Computed values

formula  space group  functional  result
Pt3Fe  P4/mmm, tetragonal  MACE-MPA-0 (machine-learned potential)  volume of the conventional unit cell (Z = 1) 59.82 Å³; volume per atom 14.95 Å³
MgHgTe2  R3m  r2SCANh  volume of the conventional unit cell (hexagonal axes) 412.3 Å³; number of formula units Z 3; volume per atom 34.36 Å³
SnAs2Te4  R3m, rhombohedral  r2SCAN+rVV10  volume of the conventional unit cell (hexagonal axes, 21 atoms) 615.3 Å³
Th2O(PO4)2  Cmce  r2SCAN+rVV10  volume of the conventional unit cell (Z = 4) 858.5 Å³
cassiterite (SnO2)  -  PBEsol  volume of the conventional unit cell (6 atoms) 73.06 Å³
RbCrSnS4  Pm  r2SCAN+rVV10  volume of the conventional unit cell 177.1 Å³; number of formula units Z 1
Mg2CuZnS4  P4mm  PET-OMAD-S (machine-learned potential)  volume of the conventional unit cell 129.1 Å³; number of formula units Z 1
ZrPtPb  F-43m, cubic  r2SCAN  volume of the conventional unit cell (Z = 4) 270.2 Å³; volume per atom 22.52 Å³
Ag2AlGaO4  P2/m, monoclinic  r2SCAN  volume of the conventional unit cell 91.92 Å³; number of atoms in the cell 8
Ru  Fm-3m, cubic  PBE  volume of the conventional unit cell 55.27 Å³; number of atoms in the cell 4
Ge3S2Te  I4/mmm  LDA  volume of the conventional unit cell 251.9 Å³; number of formula units Z 2
Li2Ga7  Cm  r2SCAN  volume of the conventional unit cell (Z = 4) 680.0 Å³